DFT results

- Cs2EuF6 [P-3m1]: r2SCAN shifted to the HSE06 gap RI (long-wavelength limit) 1.67, clamped-ion dielectric permittivity ε(∞) 2.78, refractive index at a wavelength of 589 nm 1.80, optical birefringence (λ → ∞) 0.061, birefringence at a wavelength of 589 nm 0.113, optical absorption edge at 1 μm⁻¹ (direct transitions only) 2.49 eV
- Ba3YTi2O8 [P-1, no. 2]: r2SCAN+U shifted to the HSE06 gap RI (long-wavelength limit) 2.24, clamped-ion dielectric permittivity ε(∞) 5.01, refractive index at a wavelength of 589 nm 2.00, optical birefringence (λ → ∞) 0.237, birefringence at a wavelength of 589 nm 0.564, optical absorption edge at 1 μm⁻¹ (direct transitions only) 1.08 eV
- CsKNaF3 [P21/m, no. 11]: r2SCAN shifted to the HSE06 gap RI (long-wavelength limit) 1.45, clamped-ion dielectric permittivity ε(∞) 2.10, refractive index at a wavelength of 589 nm 1.46, optical birefringence (λ → ∞) 0.006, birefringence at a wavelength of 589 nm 0.007, Abbe coefficient 83
- Cs2NaTiF6 [C2/m, no. 12]: r2SCAN+U shifted to the HSE06 gap RI (long-wavelength limit) 1.51, clamped-ion dielectric permittivity ε(∞) 2.28, refractive index at a wavelength of 589 nm 1.52, optical birefringence (λ → ∞) 0.002, birefringence at a wavelength of 589 nm 0.002, Abbe coefficient 76